Formula & Space group & Case & Theory & Remark & Result \\
\hline
C14H11LiO4 & P-1 & O vacancy, site 2i at 0.34 0.66 1.0, in equilibrium with the phases into which the crystal would decompose & r2SCAN+rVV10 with HSE06 band edges & further charges may be stable & ΔH_f (E_F = E_VBM + E_g/2) 0.66 eV \\
Nb2ScLuO8 & No. 119 & in the LuScV2O8 lattice & hybrid DFT (HSE06) & - & theoretical minimum direct band gap 5.481 eV \\
HgCd6S5Se2 & No. 160 & neutral Se vacancy (VSe) (next to 1 Cd and 3 Hg), 42-atom supercell, elemental reference states & DFT (LDA) & doubtful: it includes the strain energy of another functional's geometry & E_f 2.0 eV \\
InY2Se & No. 63 & - & r2SCAN+rVV10 & - & shear modulus 39.4 GPa; E 100 GPa; ν 0.27; mass per unit volume 6.00 g/cm³; incompressibility K 72.5 GPa; Ranganathan–Ostoja-Starzewski anisotropy index 1.9 \\
Al(111)–single-layer MoTe2 interface & - & - & r2SCAN+rVV10 with HSE06 band edges & this method failed a lab check: a barrier's change between two contacts, against spectra & φ_Bn 0.448 eV; φ_Bp 0.928 eV \\
HgMg2O3 & No. 131 & - & DFT-PBEsol & - & formation energy -1.7 eV/atom \\
PtAsP & No. 198 & - & DFT (r2SCAN) & signs depend on the cell's orientation & EO coefficient r41 0.26 pm/V \\
CrB-type VB & - & - & HSE06 with spin–orbit coupling & - & undoped Seebeck coefficient at room temperature in the density-of-states scattering model -5 μV K⁻¹; undoped Seebeck coefficient at 600 K in the density-of-states scattering model -7 μV K⁻¹; undoped Seebeck coefficient at 900 K in the density-of-states scattering model -11 μV K⁻¹ \\
PaBiTe4 & No. 10 & - & hybrid DFT (HSE06) & - & theoretical E_g^dir 1.59 eV; theoretical E_gap with SO coupling 1.20 eV; theoretical minimum vertical band gap in the presence of SOC 1.27 eV \\
ZrPbSr2O6 & No. 14 & 600 K & DFT (r2SCAN) & - & cubic-to-harmonic force ratio in percent at classical thermal displacements 23; 100 × τ_4ph⁻¹/τ_total⁻¹ for heat-carrying modes 15; wave-like tunneling share of κ_L in percent 30 \\
BiSbO3 & No. 14 & (010) facet & DFT (r2SCAN) & - & specific surface energy 0.1 J m⁻² \\
Zn4AgPd5 & No. 123 & - & DFT (r2SCAN) & - & shear modulus 53.1 GPa; E 143 GPa; ν 0.35; mass per unit volume 10.4 g/cm³; incompressibility K 155 GPa; Ranganathan–Ostoja-Starzewski anisotropy index 1.6 \\
Ba3O14 & No. 38 & - & r2SCAN+rVV10 & - & shear modulus 13 GPa; E 35 GPa \\
B2 IrAl & Pm-3m & +2% uniaxial strain along [110] & PET-MAD-S 1.6 (machine-learned potential) & - & atomic volume 14 Å³ per atom \\
quartz-type BAsO4 & P3121 & O vacancy, site 6c at 0.13 0.72 0.29, in the growth that favours it most & r2SCAN with HSE06 band edges & further charges may be stable & defect formation energy ΔH_D,q (q = +2, E_F = E_V) -3.24 eV; defect formation energy ΔH_D,q (q = +1, E_F = E_V) -0.77 eV; defect formation energy ΔH_D,q (q = 0, E_F = E_V) 1.41 eV \\
double perovskite PtMgLa2O6 & - & conduction electrons & HSE06 with spin–orbit coupling & - & (PF/τ)_max (300 K) 15 ×10¹⁰ W/(m K² s); (PF/τ)_max (600 K) 30 ×10¹⁰ W/(m K² s); (PF/τ)_max (900 K) 35 ×10¹⁰ W/(m K² s) \\